{"compound": "LaGa", "space_group": "P212121", "method": "r²SCAN", "volume of the conventional unit cell [Å³]": 427.0, "number of atoms in the cell": 16}
{"compound": "TlAgMnCl5", "space_group": "P-1", "method": "r2SCAN+U+rVV10", "volume of the conventional unit cell (Z = 2) [Å³]": 392.0}
{"compound": "Rb₂CeO₃", "space_group": "No. 12", "method": "r²SCAN", "volume of the conventional unit cell [Å³]": 460.3, "number of atoms in the cell": 24, "volume per atom [Å³]": 19.18}
{"compound": "Sc₂WB₆", "space_group": "No. 166", "method": "r²SCAN", "volume of the conventional unit cell (hexagonal axes, Z = 3) [Å³]": 250.0}
{"compound": "MoVS₂Te₂", "space_group": "No. 156", "method": "PBE+D3(BJ)", "volume of the conventional unit cell [Å³]": 120.2, "number of formula units Z": 1}
{"compound": "SbH₄Br", "space_group": "No. 129", "method": "rev-vdW-DF2", "volume of the conventional unit cell (Z = 2) [Å³]": 179.8}
{"compound": "D022 VPt₃", "method": "r²SCAN", "volume of the conventional unit cell [Å³]": 118.1, "number of formula units Z": 2}
{"compound": "HgCu2Bi", "space_group": "Pmmn", "method": "WC", "volume of the conventional unit cell (Z = 2) [Å³]": 154.9, "volume per atom [Å³]": 19.36}
{"compound": "Sc₂InAlN₄", "space_group": "No. 160", "method": "vdW-DF-cx", "volume of the conventional unit cell (hexagonal axes) [Å³]": 261.5, "number of formula units Z": 3}
{"compound": "Ti₂ZnGa₃", "space_group": "No. 166", "method": "PBEsol", "volume of the conventional unit cell (hexagonal axes, 18 atoms) [Å³]": 267.2}
{"compound": "Cu₂MnTiO₆", "space_group": "No. 10", "method": "r2SCAN+U", "volume of the conventional unit cell [Å³]": 203.6, "number of atoms in the cell": 20}
{"compound": "Ir2PdGe", "space_group": "Immm", "method": "r²SCAN", "volume of the conventional unit cell (8 atoms) [Å³]": 116.9}
{"compound": "BaPdAgZn", "space_group": "No. 160", "method": "PBEsol", "volume of the conventional unit cell (hexagonal axes, Z = 3) [Å³]": 286.6}
{"compound": "ordered Al₀.₅In₀.₅Te", "space_group": "No. 23", "method": "PET-OMat-S (machine-learned potential)", "volume of the conventional unit cell (16 atoms) [Å³]": 500.0}
{"compound": "LaIrCoO6", "space_group": "P312", "method": "CHGNet 0.3.0 (machine-learned potential)", "volume of the conventional unit cell (Z = 1) [Å³]": 117.4}
{"compound": "BaSrBi", "space_group": "P4/nmm", "method": "r2SCAN+rVV10", "volume of the conventional unit cell [Å³]": 251.0, "number of formula units Z": 2, "volume per atom [Å³]": 41.84}